Simulation summary

Calculations on MgNiIr5CdB2 (P2/m) with r2SCAN yield a density of 14.99 g/cm³, an energy above competing phases of 29 meV/atom, a cohesive energy of 5.81 eV/atom and a states at Fermi level of 0.40 per eV per atom. With r²SCAN+rVV10, we obtain for melt-quenched amorphous Se53Ge36P11 (remark: a learned potential made the glass) a density of 4.27 g/cm³. With a learned potential, we obtain for melt-quenched amorphous Si0.72Mg0.28O0.97N0.5 a density of 2.706 g/cm³, a number density of 81.230 atoms/nm³ and a mean coordination of the cations of 4.198. Calculations on amorphous Hf58Si24La18 oxide with r²SCAN+rVV10 (remark: a learned potential made the glass) yield a density of 7.17 g/cm³. Calculations on CrNiSi2 (P-3m1) with r2SCAN yield a density of 5.85 g/cm³, an energy above competing phases of 199 meV/atom, a cohesive energy of 4.55 eV/atom and a states at Fermi level of 0.27 per eV per atom. Calculations on RhInSb (Cmce) with r²SCAN+rVV10 yield a density of 9.23 g/cm³, an energy above competing phases of 77 meV/atom, a cohesive energy of 4.15 eV/atom and a states at Fermi level of 0.38 per eV per atom. With r2SCAN, we obtain for amorphous Co84Zr16 (remark: a learned potential made the glass) a density of 8.427 g/cm³ and a formation energy of -0.019 eV/atom. With r²SCAN+rVV10, we obtain for melt-quenched amorphous Te65Sb18Ge17 (remark: a learned potential made the glass) a density of 5.69 g/cm³. With r²SCAN+rVV10, we obtain for URuSb2 (P4/nmm) a density of 10.76 g/cm³, an energy above competing phases of -18 meV/atom, a cohesive energy of 5.07 eV/atom and a states at Fermi level of 0.71 per eV per atom. Calculations on FeMoO3 (R3c) with r²SCAN+U yield a density of 5.96 g/cm³ and an energy above competing phases of 27 meV/atom. Calculations on WRe3ON7H4 (Pm) (spin-restricted) with r²SCAN+rVV10 yield a density of 9.90 g/cm³ and a cohesive energy of 5.35 eV/atom. Calculations on SrPb2V2O8 (R-3m) with r2SCAN yield a density of 6.50 g/cm³, an energy above competing phases of 13 meV/atom and a cohesive energy of 5.45 eV/atom. Calculations on Pb4As2S6ICl (Pmn21) with r²SCAN+rVV10 yield a density of 6.08 g/cm³. In experiments on Pb4As2S6ICl (mutnovskite, Pnma), the density is 6.177 g/cm³ (calculated from X-ray cell). With r2SCAN, we obtain for BiBO3 (P21/c) a density of 6.77 g/cm³, an energy above competing phases of -1 meV/atom and a cohesive energy of 5.35 eV/atom. With r²SCAN+rVV10, we obtain for TaPd2Se4 (Pnma) a density of 7.89 g/cm³, an energy above competing phases of 33 meV/atom, a cohesive energy of 4.63 eV/atom and a states at Fermi level of 0.08 per eV per atom. With r2SCAN, we obtain for AgInS2 (P-4m2) a density of 4.849 g/cm³, a mean distance to the nearest neighbour of 2.504 Å, a lattice constant a of 4.021 Å, a lattice constant c of 6.074 Å and a mean distance from the Ag site to its 4 nearest neighbours of 2.552 Å. In the lab, AgInS2 (chalcopyrite, I-42d) shows a density of 4.97 g/cm³.